Computed values

formula & symmetry & functional & remark & result \\
\hline
ordered SnSe$_{0.5}$S$_{1.5}$ & Pm & HSE06 + spin-orbit coupling & - & undoped conductivity over relaxation time (900 K) 0.00030 ×10¹⁸ per Ω m s \\
BiInSe3 & R3m & r2SCAN + spin-orbit coupling & The undoped crystal's own electrons and holes change the coefficient by 10 μV/K or more up to 10¹⁸ per cm³ at 600 K and up to 10¹⁹ at 900 K, and the second set's often at heavier doping and lower temperature too. Those values hang on the gap, and on giving electrons and holes the same relaxation time. r2SCAN usually makes a gap too narrow. HSE06 gives these bands a gap of 0.64 eV & undoped conductivity over relaxation time (300 K) 5.3e-05 ×10¹⁸ per Ω m s; undoped conductivity over relaxation time (600 K) 0.020 ×10¹⁸ per Ω m s; undoped conductivity over relaxation time (900 K) 0.20 ×10¹⁸ per Ω m s \\
intermetallic Sr$_{2}$Sn & Pnma & HSE06 + spin-orbit coupling & - & undoped conductivity over relaxation time (c, 300 K) 7.8e-06 ×10¹⁸ per Ω m s; undoped conductivity over relaxation time (c, 600 K) 0.0074 ×10¹⁸ per Ω m s; undoped conductivity over relaxation time (c, 900 K) 0.11 ×10¹⁸ per Ω m s \\
Ag2Ga2Te3Se & C2 & r2SCAN + spin-orbit coupling & The undoped crystal's own electrons and holes change the coefficient by 10 μV/K or more up to 10¹⁸ per cm³ at 900 K, and the second set's often at heavier doping and lower temperature too. Those values hang on the gap, and on giving electrons and holes the same relaxation time. r2SCAN usually makes a gap too narrow. HSE06 gives these bands a gap of 1.11 eV & undoped conductivity over relaxation time (600 K) 0.0039 ×10¹⁸ per Ω m s; undoped conductivity over relaxation time (900 K) 0.065 ×10¹⁸ per Ω m s \\
ordered Ba$_{0.5}$Sr$_{0.5}$TiN$_{2}$ & P4mm & r2SCAN + spin-orbit coupling & The undoped crystal's own electrons and holes change the coefficient by 10 μV/K or more up to 10¹⁸ per cm³ at 900 K, and the second set's often at heavier doping and lower temperature too. Those values hang on the gap, and on giving electrons and holes the same relaxation time. r2SCAN usually makes a gap too narrow. HSE06 gives these bands a gap of 1.83 eV & undoped conductivity over relaxation time (a, 600 K) 0.00066 ×10¹⁸ per Ω m s; undoped conductivity over relaxation time (a, 900 K) 0.037 ×10¹⁸ per Ω m s; undoped conductivity over relaxation time (c, 600 K) 5.1e-06 ×10¹⁸ per Ω m s; undoped conductivity over relaxation time (c, 900 K) 0.00022 ×10¹⁸ per Ω m s \\
intermetallic CaPb$_{3}$ & Pm$\bar{3}$m & HSE06 + spin-orbit coupling & - & undoped conductivity over relaxation time (300 K) 280 ×10¹⁸ per Ω m s; undoped conductivity over relaxation time (600 K) 290 ×10¹⁸ per Ω m s; undoped conductivity over relaxation time (900 K) 320 ×10¹⁸ per Ω m s \\
C$_{6}$H$_{4}$N$_{10}$S$_{2}$Zn & C2/c & r2SCAN + spin-orbit coupling & The undoped crystal's own electrons and holes change the coefficient by 10 μV/K or more up to 10¹⁸ per cm³ at 900 K, and the second set's often at heavier doping and lower temperature too. Those values hang on the gap, and on giving electrons and holes the same relaxation time. r2SCAN usually makes a gap too narrow. HSE06 gives these bands a gap of 2.39 eV; The holes are so heavy that they may hop rather than move in bands, which the calculation assumes & undoped conductivity over relaxation time (900 K) 0.00048 ×10¹⁸ per Ω m s \\
Ag$_{4}$Ge$_{2}$HgS$_{7}$ & Cc & HSE06 + spin-orbit coupling & - & undoped conductivity over relaxation time (best conducting, 900 K) 0.00040 ×10¹⁸ per Ω m s; undoped conductivity over relaxation time (second, 900 K) 0.00031 ×10¹⁸ per Ω m s; undoped conductivity over relaxation time (third, 900 K) 0.00031 ×10¹⁸ per Ω m s \\
zirconium palladium arsenide Zr$_{3}$Pd$_{4}$As$_{4}$ & Pm & r2SCAN + spin-orbit coupling & The undoped crystal's own electrons and holes change the coefficient by 10 μV/K or more up to 10²⁰ per cm³ at 300 K, up to 10²¹ at 600 K and up to 10²¹ at 900 K, and the second set's often at heavier doping and lower temperature too. Those values, of which some even have their sign reversed, hang on the overlap, and on giving electrons and holes the same relaxation time. r2SCAN can close a real gap. HSE06 gives these bands no gap & undoped conductivity over relaxation time (third, 300 K) 14 ×10¹⁸ per Ω m s; undoped conductivity over relaxation time (third, 600 K) 15 ×10¹⁸ per Ω m s; undoped conductivity over relaxation time (third, 900 K) 17 ×10¹⁸ per Ω m s \\
WP$_{2}$ (tungsten diphosphide) & Cmc2$_{1}$ & HSE06 + spin-orbit coupling & - & undoped conductivity over relaxation time (c, 300 K) 110 ×10¹⁸ per Ω m s; undoped conductivity over relaxation time (c, 600 K) 110 ×10¹⁸ per Ω m s; undoped conductivity over relaxation time (c, 900 K) 110 ×10¹⁸ per Ω m s \\
C$_{3}$Ca$_{3}$N$_{3}$Rh & P6$_{3}$/m & HSE06 + spin-orbit coupling & - & undoped conductivity over relaxation time (900 K) 0.0053 ×10¹⁸ per Ω m s \\
holmium silver telluride HoAgTe$_{2}$ & P$\bar{4}$2$_{1}$m & HSE06 & - & undoped conductivity over relaxation time (a, 900 K) 0.00070 ×10¹⁸ per Ω m s; undoped conductivity over relaxation time (c, 900 K) 0.0014 ×10¹⁸ per Ω m s \\
ZrS$_{3}$ (zirconium trisulfide) & P2$_{1}$/m & r2SCAN + spin-orbit coupling & - & undoped conductivity over relaxation time (best conducting, 900 K) 0.0035 ×10¹⁸ per Ω m s; undoped conductivity over relaxation time (second, 900 K) 0.00085 ×10¹⁸ per Ω m s; undoped conductivity over relaxation time (third, 900 K) 0.00024 ×10¹⁸ per Ω m s \\
Cu2O & Cmcm & r2SCAN + spin-orbit coupling & The undoped crystal's own electrons and holes change the coefficient by 10 μV/K or more up to 10¹⁸ per cm³ at 600 K and up to 10¹⁹ at 900 K, and the second set's often at heavier doping and lower temperature too. Those values, of which some even have their sign reversed, hang on the gap, and on giving electrons and holes the same relaxation time. r2SCAN usually makes a gap too narrow. HSE06 gives these bands a gap of 1.89 eV & undoped conductivity over relaxation time (a, 600 K) 0.017 ×10¹⁸ per Ω m s; undoped conductivity over relaxation time (a, 900 K) 0.32 ×10¹⁸ per Ω m s; undoped conductivity over relaxation time (b, 600 K) 0.011 ×10¹⁸ per Ω m s; undoped conductivity over relaxation time (b, 900 K) 0.17 ×10¹⁸ per Ω m s; undoped conductivity over relaxation time (c, 600 K) 0.011 ×10¹⁸ per Ω m s; undoped conductivity over relaxation time (c, 900 K) 0.20 ×10¹⁸ per Ω m s \\
BiCuO2 & P21/m & HSE06 + spin-orbit coupling & - & undoped conductivity over relaxation time (best conducting, 900 K) 0.00025 ×10¹⁸ per Ω m s; undoped conductivity over relaxation time (second, 900 K) 0.00021 ×10¹⁸ per Ω m s; undoped conductivity over relaxation time (third, 900 K) 0.00013 ×10¹⁸ per Ω m s \\
Mo$_{3}$S$_{2}$Se$_{2}$Te$_{2}$ & P3m1 & r2SCAN + spin-orbit coupling & The undoped crystal's own electrons and holes change the coefficient by 10 μV/K or more up to 10²⁰ per cm³ at 300 K, up to 10²¹ at 600 K and up to 10²¹ at 900 K, and the second set's often at heavier doping and lower temperature too. Those values hang on the overlap, and on giving electrons and holes the same relaxation time. r2SCAN can close a real gap. HSE06 gives these bands no gap & undoped conductivity over relaxation time (300 K) 7.2 ×10¹⁸ per Ω m s; undoped conductivity over relaxation time (600 K) 9.9 ×10¹⁸ per Ω m s; undoped conductivity over relaxation time (900 K) 12 ×10¹⁸ per Ω m s \\